At the LDA level, ScZnGaAl (space group Pmmm) shows a unit-cell volume of 62.74 Å³ and a number of atoms in the cell of 4. According to HSE06, SrAgCuSiSe4 (space group I-4) has a unit cell volume (Z = 2) of 386.6 Å³. According to r2SCAN+rVV10, AgGaTe2 (space group I-42d) has a unit-cell volume (16 atoms) of 482.2 Å³ and a volume per atom of 30.14 Å³. According to HSE06, tetragonal Nb5Ge3 has a conventional cell volume (32 atoms) of 527.0 Å³ and a volume per atom of 16.47 Å³. According to r2SCAN, Ba2PtIrO6 (space group C2/m) has a conventional cell volume (20 atoms) of 308.4 Å³. At the r2SCAN-L level, NbZr4Zn3 (space group P4/mmm) shows a unit cell volume of 152.4 Å³ and a number of atoms in the cell of 8. At the r2SCAN level, Sc4CoGe8 (space group Pmm2) shows a volume of the conventional unit cell of 230.6 Å³ and a number of atoms in the cell of 13. At the PBEsol level, Fe5Ni3 (space group C2) shows a unit-cell volume of 174.3 Å³ and a number of formula units Z of 2. According to r2SCAN+rVV10, PdCrTe4 (space group P2/m) has a unit cell volume (Z = 1) of 152.8 Å³. At the PBEsol level, CoNiGa2 (space group P4/mmm) shows a unit cell volume (4 atoms) of 46.78 Å³. According to PBE, La2Fe3Co4 (space group R-3m) has a unit cell volume (hexagonal axes, Z = 6) of 845.6 Å³. At the r2SCAN level, Tl2SeO4 (space group Pnma) shows a unit cell volume (28 atoms) of 530.0 Å³ and a volume per atom of 18.93 Å³. At the r2SCAN+rVV10 level, Ta3MoS8 (space group Cm) shows a unit-cell volume (24 atoms) of 459.6 Å³. According to PET-OMAD-S (machine-learned potential), orthorhombic FeS2 has a unit-cell volume (Z = 2) of 77.98 Å³. At the r2SCAN+rVV10 level, Ba2Si (space group Pnma) shows a unit cell volume of 453.0 Å³ and a number of atoms in the cell of 12. According to MACE-MPA-0 (machine-learned potential), Ag2Ga2GeO6 (space group C2/m) has a unit cell volume of 293.4 Å³ and a number of formula units Z of 2. According to r2SCAN, MnRuAs (space group Ima2) has a conventional cell volume (Z = 12) of 529.9 Å³. At the r2SCAN level, Rh4Zn3Sn (space group P4/mmm) shows a volume of the unit cell (Z = 1) of 112.6 Å³ and a volume per atom of 14.08 Å³. According to TM, W3Si4 (space group I4/mmm) has a volume of the unit cell (Z = 2) of 191.1 Å³ and a volume per atom of 13.65 Å³. At the r2SCAN+D3(BJ) level, La5NS4 (space group R-3m) shows a volume of the conventional unit cell (hexagonal axes) of 709.2 Å³ and a number of formula units Z of 3. According to HSE06, BaPtS6 (space group P-1) has a volume of the conventional unit cell (Z = 1) of 240.7 Å³ and a volume per atom of 30.09 Å³. At the PBEsol level, Au2In6Sn (space group P-3m1) shows a unit cell volume of 227.5 Å³ and a number of formula units Z of 1. At the PBE level, TiMn4Al8 (space group I4/mmm) shows a unit cell volume (Z = 2) of 363.0 Å³. According to r2SCAN, NaTmF4 (space group Pmn21) has a unit cell volume (12 atoms) of 144.0 Å³.